Simulation summary

r²SCAN gives VCo5 (space group Cmmm) a cell volume V of 132.5 Å³, a number of formula units Z of 2 and a volume per atom of 11.04 Å³. PET-OMAD-S+D3(BJ) (machine-learned potential) predicts that LiNbO3-type zinc metastannate (space group R3c, #161) has a cell volume V (hexagonal axes) of 333.0 Å³ and a number of formula units Z of 6. GGA-PBEsol gives Ca2La4Sn2PN (space group I4/mmm) a cell volume V (Z = 2) of 562.6 Å³. r2SCAN+U gives CuMgMn3O8 (space group Cm, #8) a cell volume V (Z = 2) of 280.3 Å³. r²SCAN predicts that rock salt scandium antimonide (space group Fm-3m, #225) has a cell volume V (Z = 4) of 204.3 Å³. optPBE-vdW predicts that Se2Sr (space group C2/m, #12) has a cell volume V (Z = 2) of 173.0 Å³. r²SCAN predicts that BeNi2Si (space group P2_1, #4) has a cell volume V of 80.00 Å³, a number of atoms in the cell of 8 and a volume per atom of 10.00 Å³. r²SCAN predicts that As3Mg4P5 (space group P1, #1) has a cell volume V of 293.0 Å³ and a number of formula units Z of 1. r²SCAN predicts that Th3Pd5-type Er3Si5 has a cell volume V (Z = 1) of 152.1 Å³. LDA gives HfZrO4 (space group P-4m2) a cell volume V (6 atoms) of 64.26 Å³ and a volume per atom of 10.71 Å³. r2SCAN+rVV10 predicts that Al2(BO3)F3 (space group R32) has a cell volume V (hexagonal axes) of 232.7 Å³ and a number of atoms in the cell of 27. GGA-PBEsol gives LuO8Ta2Y (space group P2, #3) a cell volume V of 143.4 Å³ and a number of formula units Z of 1. GGA-PBEsol predicts that CrNbO3 (space group R-3c, #167) has a cell volume V (hexagonal axes) of 341.4 Å³ and a number of atoms in the cell of 30. r2SCAN+rVV10 gives BaPtSr (space group P3m1, #156) a cell volume V (Z = 1) of 124.2 Å³ and a volume per atom of 41.40 Å³. r2SCAN+D3(BJ) predicts that Ge3S4Si (space group Cm, #8) has a cell volume V of 375.6 Å³ and a number of formula units Z of 2. r2SCAN+U gives KNaV2O6 (space group C2) a cell volume V of 621.6 Å³, a number of atoms in the cell of 40 and a volume per atom of 15.54 Å³. GGA-PBEsol gives CNbV (space group Cmmm, #65) a cell volume V of 148.6 Å³ and a number of formula units Z of 4. r²SCAN predicts that Al20EuV2 (space group Fd-3m, #227) has a cell volume V of 3007 Å³ and a number of formula units Z of 8. r2SCAN+rVV10 predicts that AlCsTe2 (space group I4/mcm, #140) has a cell volume V (16 atoms) of 584.6 Å³ and a volume per atom of 36.54 Å³. MACE-MPA-0 (machine-learned potential) gives CrN2Nb (space group Cm, #8) a cell volume V (Z = 2) of 78.57 Å³. rVV10 predicts that K3Ga3S3Te2Se (space group P31m) has a cell volume V of 355.1 Å³, a number of atoms in the cell of 12 and a volume per atom of 29.59 Å³. r²SCAN gives Cu4FeGe2S7 (space group C2, #5) a cell volume V of 513.5 Å³ and a number of formula units Z of 2. r2SCAN+rVV10 gives 3R-copper indium oxide a cell volume V (hexagonal axes) of 162.4 Å³, a number of atoms in the cell of 12 and a volume per atom of 13.53 Å³. r²SCAN gives Au2IrSc4 (space group R-3m, #166) a cell volume V (hexagonal axes, Z = 3) of 428.0 Å³. r²SCAN gives H4NaPd3 (space group Pbam, #55) a cell volume V (16 atoms) of 154.4 Å³. PBEsol+D3 gives rock salt cadmium sulfide (space group Fm-3m, #225) a cell volume V (8 atoms) of 155.2 Å³ and a volume per atom of 19.40 Å³. PET-OMAD-S (machine-learned potential) gives Ti3Mo3C2O4 (space group P-3m1) a cell volume V (Z = 1) of 120.4 Å³ and a volume per atom of 10.03 Å³. r2SCAN+U gives AlB2CoO6 (space group R-3, #148) a cell volume V (hexagonal axes) of 236.7 Å³ and a number of atoms in the cell of 30. r²SCAN gives Zn2GaBiO6 (space group R3) a cell volume V (hexagonal axes, Z = 3) of 330.9 Å³ and a volume per atom of 11.03 Å³. SevenNet-0 (machine-learned potential) predicts that Hg2SSe3Zn2 (space group Pm, #6) has a cell volume V of 209.5 Å³ and a number of formula units Z of 1. HSE predicts that GeSi (space group P6_3mc, #186) has a cell volume V of 170.9 Å³, a number of atoms in the cell of 8 and a volume per atom of 21.36 Å³. r2SCAN+D3 gives BaCuSeF (space group P4/nmm) a cell volume V (Z = 2) of 160.5 Å³.